| crystal | space group | case | method | remark | result |
|---|---|---|---|---|---|
| CsBe₂Cl₅ | C2 | - | DFT-HSE06 | - | theoretical band gap 7.38 eV |
| Ti₄TaC₄(0 0 1) | C2/m | - | DFT-r2SCAN | - | work function 3.15 eV |
| TaCu₃Po₄(1 0 0) | P4̄3m | - | r²SCAN+rVV10 | - | surface ionization energy 4.24 eV |
| NaTi₂SbO₆(011̄2) | R3 | - | DFT-r2SCAN | may be polar | surface energy 1.19 J/m2 |
| WMo₂Te₄Se₂ | P3m1 | - | r²SCAN+rVV10 | - | electrons per atom (filled shells, Te 5p) 4.1; band centre from the valence band top (filled shells, Te 5p) -3.22 eV; electrons per atom (filled shells, Se 4p) 4.2; band centre from the valence band top (filled shells, Se 4p) -3.79 eV |
| MgHfPtZn | P4₂/mmc | +3.6% biaxial strain in the (001) plane | DFT-r2SCAN | doubtful | energy relative to the unstrained cell 13.41 meV/atom |
| C₈H₉ClN₄O | P1̄ | - | r²SCAN+rVV10 | - | energy above hull 168 meV/atom; cohesive energy 4.85 eV/atom; density 1.62 g/cm³ |
| C₉H₅BrO₂ | P2₁ | - | r²SCAN+rVV10 | - | elastic constant (C44) 6.7 GPa; elastic constant (C55) 2.6 GPa; elastic constant (C66) 9.0 GPa; elastic constant (C15) 0.1 GPa; elastic constant (C25) -0.5 GPa; elastic constant (C35) 1.9 GPa |
| LaRhAg | Cmcm | - | DFT-r2SCAN | - | width of hyperbolic range 0.00 eV; mean interband ε2 from 800 to 2500 nm 35 |
| HfMn₂Ge₂ | I4/mmm | - | DFT-r2SCAN | - | states at Fermi level with spin-orbit coupling 0.43 per eV per atom |
| NbAl₂ | P6/mmm | - | vdW-DF3-opt2 | - | volume 16.2 Å³/atom |
| ScGeSe₃ | Cmc2₁ | - | r²SCAN + spin-orbit coupling | The undoped crystal's own electrons and holes change the coefficient by 10 μV/K or more up to 10²¹ per cm³ at 300 K, up to 10²¹ at 600 K and up to 10²¹ at 900 K, and the second set's often at heavier doping and lower temperature too. Those values, of which some even have their sign reversed, hang on the overlap, and on giving electrons and holes the same relaxation time. r2SCAN can close a real gap. HSE06 gives these bands no gap | undoped Seebeck coefficient (300 K) 0 μV/K; undoped Seebeck coefficient (600 K) 0 μV/K; undoped Seebeck coefficient (900 K) -1 μV/K |